Computed values

## La$_2$Ir$_2$O$_7$ (Fd-3m, cubic)
r2SCAN, harmonic results
edge wavenumber ratio ν$_{high}$/ν$_{low}$ for the first gap in the r2SCAN lattice vibration spectrum (1 in the absence of a gap): 1
zero-point energy (ZPE) calculated with r2SCAN: 60.9 meV atom⁻¹
r2SCAN vibrational entropy at 298 K: 236 J/(mol K)

## Sc$_3$IrSi$_3$ (Pnma, orthorhombic)
r2SCAN, harmonic results
edge wavenumber ratio ν$_{high}$/ν$_{low}$ for the first gap in the r2SCAN lattice vibration spectrum (1 in the absence of a gap): 1.05
zero-point energy (ZPE) calculated with r2SCAN: 45.7 meV atom⁻¹
r2SCAN vibrational entropy at 298 K: 173.6 J/(mol K)

## CsVF$_3$ (Pm-3m, cubic)
harmonic phonons (r2SCAN, with PBEsol+U's Born charges) results
edge wavenumber ratio ν$_{high}$/ν$_{low}$ for the first gap in the r2SCAN lattice vibration spectrum (1 in the absence of a gap): 1.1
zero-point energy (ZPE) calculated with r2SCAN: 41.0 meV atom⁻¹
r2SCAN vibrational entropy at 298 K: 140.0 J/(mol K)
harmonic heat capacity at 298 K by r2SCAN: 112.0 J/(mol K)
octahedral tilt mode frequency (r2SCAN, negative if imaginary): 165 1/cm

## Y4SeS5 (C2/m)
r2SCAN, harmonic results
edge wavenumber ratio ν$_{high}$/ν$_{low}$ for the first gap in the r2SCAN lattice vibration spectrum (1 in the absence of a gap): 1
zero-point energy (ZPE) calculated with r2SCAN: 34.0 meV atom⁻¹
r2SCAN vibrational entropy at 298 K: 319 J/(mol K)

## YAl$_2$Si$_2$ (P-3m1, trigonal)
r2SCAN, harmonic results
edge wavenumber ratio ν$_{high}$/ν$_{low}$ for the first gap in the r2SCAN lattice vibration spectrum (1 in the absence of a gap): 1.21
zero-point energy (ZPE) calculated with r2SCAN: 45.3 meV atom⁻¹
r2SCAN vibrational entropy at 298 K: 126.0 J/(mol K)

## Ra$_2$Pd$_2$Au (Cmmm, orthorhombic)
r2SCAN, harmonic results
edge wavenumber ratio ν$_{high}$/ν$_{low}$ for the first gap in the r2SCAN lattice vibration spectrum (1 in the absence of a gap): 1
zero-point energy (ZPE) calculated with r2SCAN: 12.5 meV atom⁻¹
r2SCAN vibrational entropy at 298 K: 275.0 J/(mol K)

## BaIn2Te4 (Cccm)
r2SCAN, harmonic results
edge wavenumber ratio ν$_{high}$/ν$_{low}$ for the first gap in the r2SCAN lattice vibration spectrum (1 in the absence of a gap): 1
zero-point energy (ZPE) calculated with r2SCAN: 17.7 meV atom⁻¹
r2SCAN vibrational entropy at 298 K: 339.5 J/(mol K)

## CaO (calcium oxide)
r2SCAN, harmonic results
edge wavenumber ratio ν$_{high}$/ν$_{low}$ for the first gap in the r2SCAN lattice vibration spectrum (1 in the absence of a gap): 1
zero-point energy (ZPE) calculated with r2SCAN: 54.9 meV atom⁻¹
r2SCAN vibrational entropy at 298 K: 39.6 J/(mol K)
experimental value: standard entropy = 40 J/(mol K) (298.15 K)

## Li$_4$Au$_2$InSn (P-4m2, tetragonal)
r2SCAN, harmonic results
edge wavenumber ratio ν$_{high}$/ν$_{low}$ for the first gap in the r2SCAN lattice vibration spectrum (1 in the absence of a gap): 1.16
zero-point energy (ZPE) calculated with r2SCAN: 35.4 meV atom⁻¹
r2SCAN vibrational entropy at 298 K: 276.0 J/(mol K)

## Ir$_2$Ge$_5$ (C2/c, monoclinic)
r2SCAN, harmonic results
edge wavenumber ratio ν$_{high}$/ν$_{low}$ for the first gap in the r2SCAN lattice vibration spectrum (1 in the absence of a gap): 1.04
zero-point energy (ZPE) calculated with r2SCAN: 29.0 meV atom⁻¹
r2SCAN vibrational entropy at 298 K: 242.9 J/(mol K)

## TmRhTe (F-43m), element: Te
r2SCAN+rVV10, harmonic results
edge wavenumber ratio ν$_{high}$/ν$_{low}$ for the first gap in the r2SCAN lattice vibration spectrum (1 in the absence of a gap): 1
zero-point energy (ZPE) calculated with r2SCAN: 24.1 meV atom⁻¹
r2SCAN vibrational entropy at 298 K: 114.9 J/(mol K)
Te phonon band center from r2SCAN: 136 1/cm
Te-sublattice mean force constant at the r2SCAN level: 147 N/m
single-axis r.m.s. atomic displacement √⟨u²⟩ of Te at T = 0 K (r2SCAN meta-GGA): 0.0328 Å

## CuHg$_2$AlS$_4$ (I-4, tetragonal)
r2SCAN, harmonic results
edge wavenumber ratio ν$_{high}$/ν$_{low}$ for the first gap in the r2SCAN lattice vibration spectrum (1 in the absence of a gap): 1.34
zero-point energy (ZPE) calculated with r2SCAN: 36.6 meV atom⁻¹
r2SCAN vibrational entropy at 298 K: 281.6 J/(mol K)

## YNbGe (P4/nmm, tetragonal)
r2SCAN, harmonic results
edge wavenumber ratio ν$_{high}$/ν$_{low}$ for the first gap in the r2SCAN lattice vibration spectrum (1 in the absence of a gap): 1
zero-point energy (ZPE) calculated with r2SCAN: 31.1 meV atom⁻¹
r2SCAN vibrational entropy at 298 K: 96.9 J/(mol K)

## ThPt (Cmcm, orthorhombic)
r2SCAN, harmonic results
edge wavenumber ratio ν$_{high}$/ν$_{low}$ for the first gap in the r2SCAN lattice vibration spectrum (1 in the absence of a gap): 1
zero-point energy (ZPE) calculated with r2SCAN: 15.9 meV atom⁻¹
r2SCAN vibrational entropy at 298 K: 97.0 J/(mol K)

## CaMg (Pm-3m, cubic)
r2SCAN, harmonic results
edge wavenumber ratio ν$_{high}$/ν$_{low}$ for the first gap in the r2SCAN lattice vibration spectrum (1 in the absence of a gap): 1
zero-point energy (ZPE) calculated with r2SCAN: 26.2 meV atom⁻¹
r2SCAN vibrational entropy at 298 K: 73.6 J/(mol K)

## elpasolite Cs$_2$KInF$_6$
r2SCAN, harmonic results
edge wavenumber ratio ν$_{high}$/ν$_{low}$ for the first gap in the r2SCAN lattice vibration spectrum (1 in the absence of a gap): 1.21
zero-point energy (ZPE) calculated with r2SCAN: 33.7 meV atom⁻¹
r2SCAN vibrational entropy at 298 K: 374 J/(mol K)

## ordered Hg$_{0.75}$Zn$_{0.25}$Te (I-42m, tetragonal)
r2SCAN+rVV10, harmonic results
edge wavenumber ratio ν$_{high}$/ν$_{low}$ for the first gap in the r2SCAN lattice vibration spectrum (1 in the absence of a gap): 1.12
zero-point energy (ZPE) calculated with r2SCAN: 17.6 meV atom⁻¹
r2SCAN vibrational entropy at 298 K: 101.6 J/(mol K)

## Cu$_3$S$_2$ (R-3m, rhombohedral)
r2SCAN, harmonic results
edge wavenumber ratio ν$_{high}$/ν$_{low}$ for the first gap in the r2SCAN lattice vibration spectrum (1 in the absence of a gap): 1.06
zero-point energy (ZPE) calculated with r2SCAN: 30.7 meV atom⁻¹
r2SCAN vibrational entropy at 298 K: 182.5 J/(mol K)

## Sr$_3$WO$_6$ (tristrontium tungstate) (P2$_1$/c, monoclinic)
r2SCAN, harmonic results
edge wavenumber ratio ν$_{high}$/ν$_{low}$ for the first gap in the r2SCAN lattice vibration spectrum (1 in the absence of a gap): 1.12
zero-point energy (ZPE) calculated with r2SCAN: 55.9 meV atom⁻¹
r2SCAN vibrational entropy at 298 K: 245 J/(mol K)

## SrNiF$_6$ (R-3, rhombohedral)
r2SCAN, harmonic results
edge wavenumber ratio ν$_{high}$/ν$_{low}$ for the first gap in the r2SCAN lattice vibration spectrum (1 in the absence of a gap): 1.08
zero-point energy (ZPE) calculated with r2SCAN: 58.5 meV atom⁻¹
r2SCAN vibrational entropy at 298 K: 183.2 J/(mol K)

## ordered Hf$_{0.5}$Zr$_{1.5}$C (R-3m, rhombohedral)
r2SCAN, harmonic results
edge wavenumber ratio ν$_{high}$/ν$_{low}$ for the first gap in the r2SCAN lattice vibration spectrum (1 in the absence of a gap): 1.97
zero-point energy (ZPE) calculated with r2SCAN: 55.8 meV atom⁻¹
r2SCAN vibrational entropy at 298 K: 70.2 J/(mol K)

## ScCoNi4 (F-43m)
r2SCAN, harmonic results
edge wavenumber ratio ν$_{high}$/ν$_{low}$ for the first gap in the r2SCAN lattice vibration spectrum (1 in the absence of a gap): 1.08
zero-point energy (ZPE) calculated with r2SCAN: 35.1 meV atom⁻¹
r2SCAN vibrational entropy at 298 K: 182.4 J/(mol K)

## YRhO$_3$ (Pnma, orthorhombic)
r2SCAN, harmonic results
edge wavenumber ratio ν$_{high}$/ν$_{low}$ for the first gap in the r2SCAN lattice vibration spectrum (1 in the absence of a gap): 1
zero-point energy (ZPE) calculated with r2SCAN: 65.4 meV atom⁻¹
r2SCAN vibrational entropy at 298 K: 95.5 J/(mol K)

## Cs4ZnSnBi2Te2 (Pccm)
r2SCAN, harmonic results
edge wavenumber ratio ν$_{high}$/ν$_{low}$ for the first gap in the r2SCAN lattice vibration spectrum (1 in the absence of a gap): 1.12
zero-point energy (ZPE) calculated with r2SCAN: 13.3 meV atom⁻¹
r2SCAN vibrational entropy at 298 K: 560 J/(mol K)